Computed values

Compound  Space group  Case  Functional  Result
gamma-Nb4N3  I4/mmm  (101) surface, ending in Nb over NbN and, on the other side, ending in NbN over NbN and NbN  r²SCAN  average surface energy 2.62 J/m2; tensile surface stress averaged over both faces and all in-plane directions 1.6 N/m
NbLa₃O₇  #20  (110) face, top layer O, then 2 O and, on the other side, top layer O, then O and 2 O  r²SCAN  average surface energy 0.87 J/m2; occupied surface-state energy relative to the VBM 0.36 eV; tensile surface stress averaged over both faces and all in-plane directions 1.3 N/m
Nb₇La₈O₂₂  #37  (110) face, top layer LaNbO₂, then LaO and, on the other side, top layer O, then O and NbO  r²SCAN  average surface energy 1.69 J/m2; tensile surface stress averaged over both faces and all in-plane directions 0.9 N/m
InAgSeS  #9  (110) face, top layer S, then In, S and In and, on the other side, top layer Ag, then Se  r2SCAN+rVV10  average surface energy 0.52 J/m2; tensile surface stress averaged over both faces and all in-plane directions 0.0 N/m
CsCl-type LaZn  Pm-3m  (100) surface, ending in Zn over La and, on the other side, ending in La over Zn  r²SCAN  average surface energy 1.10 J/m2; tensile surface stress averaged over both faces and all in-plane directions 0.5 N/m
Pd₅YAs  #123  (100) face, top layer Pd₃As, then YPd₂ and, on the other side, top layer YPd₂, then Pd₃As  r²SCAN  average surface energy 1.47 J/m2; tensile surface stress averaged over both faces and all in-plane directions 1.5 N/m
Ca4IrGa3  Pmm2  (100) surface, ending in Ca2IrGa over Ca2Ga2 and, on the other side, ending in Ca2Ga2 over Ca2IrGa  r²SCAN  average surface energy 0.86 J/m2; tensile surface stress averaged over both faces and all in-plane directions 0.2 N/m
GaCo₄CuS₈  #216  (110) face, top layer 2 S, then 2 Co and, on the other side, top layer CuCo₂GaS₄, then 2 S  r²SCAN  average surface energy 1.11 J/m2; tensile surface stress averaged over both faces and all in-plane directions 0.2 N/m
C14 Be₂Re  -  (10-10) face, top layer 2 Be, then 2 Be and Re₂Be and, on the other side, top layer 2 Be, then Re₂Be  r²SCAN  average surface energy 3.17 J/m2; tensile surface stress averaged over both faces and all in-plane directions 2.6 N/m
Al₂Cu₂TeS₃  #5  (11-1) face, top layer CuAlTeS, then Cu and, on the other side, top layer Al, then 2 S  r²SCAN  average surface energy 0.52 J/m2; tensile surface stress averaged over both faces and all in-plane directions 0.4 N/m
TaBa₂O₄  #139  (103) face, top layer O, then O and Ba and, on the other side, top layer O, then Ba  r²SCAN  average surface energy 0.87 J/m2; tensile surface stress averaged over both faces and all in-plane directions -0.4 N/m
Sc3AlN2  P63/mmc  (10-11) surface, ending in Al (out of ScAlN) over Sc, ScN (out of ScAlN), Sc, N, AlN (out of ScAlN) and Sc and, on the other side, ending in Sc (out of ScAlN) over N, Al (out of ScAlN), Sc, Sc, ScN (out of ScAlN) and N  r²SCAN  average surface energy 1.55 J/m2; tensile surface stress averaged over both faces and all in-plane directions 1.8 N/m
Sc2Mg2Ag2AuZn  P-4m2  (101) surface, ending in half a plane of Ag over 2 Sc and, on the other side, ending in half a plane of Ag over 2 Mg  r²SCAN  average surface energy 1.27 J/m2; tensile surface stress averaged over both faces and all in-plane directions 1.1 N/m
Cu₇Ge  #225  (110) face, top layer 4 Cu, then Cu₃Ge and, on the other side, top layer Cu₃Ge, then 4 Cu  r²SCAN  average surface energy 1.56 J/m2; tensile surface stress averaged over both faces and all in-plane directions 1.7 N/m
Zr3SnO8  P-43m  (111) surface, ending in O over 3 O and, on the other side, ending in 3 O over O  r²SCAN  average surface energy 1.27 J/m2; occupied surface-state energy relative to the VBM 0.77 eV; surface LUMO depth below the bulk conduction band minimum 1.65 eV; tensile surface stress averaged over both faces and all in-plane directions 5.6 N/m
PbPdYb  #189  (11-20) face, top layer 2 Pb, then 3 Pd and, on the other side, top layer Pb, then 2 Yb  r²SCAN  average surface energy 1.05 J/m2; tensile surface stress averaged over both faces and all in-plane directions 0.8 N/m
Zn3Se2S  Cc  (101) surface, ending in Zn3Se2S over Zn3Se2S  r²SCAN  average surface energy 0.46 J/m2; tensile surface stress averaged over both faces and all in-plane directions 0.3 N/m
Al₃Sc₄Y₂C₃  #15  (20-1) face, top layer Sc, then C and Sc and, on the other side, top layer Sc, then C and Y  r²SCAN  average surface energy 1.53 J/m2; tensile surface stress averaged over both faces and all in-plane directions 0.5 N/m
Sc₆Se₂S  #14  (001) face, top layer Sc, then Sc and S and, on the other side, top layer Se, then Sc  r²SCAN  average surface energy 1.09 J/m2; tensile surface stress averaged over both faces and all in-plane directions 0.8 N/m
Al₃Ni₄Ge  #146  (01-12) face, top layer Al, then NiAl and, on the other side, top layer Ge, then NiAl  r²SCAN  average surface energy 1.94 J/m2; tensile surface stress averaged over both faces and all in-plane directions 2.8 N/m
Sc2MnRh5B2  P4/mbm  (100) surface, ending in Sc over Rh and, on the other side, ending in B over Rh  r²SCAN  average surface energy 2.31 J/m2; tensile surface stress averaged over both faces and all in-plane directions 1.1 N/m
w-boron monoarsenide  -  (10-11) face, top layer B, then As  r²SCAN  average surface energy 1.95 J/m2; tensile surface stress averaged over both faces and all in-plane directions 0.8 N/m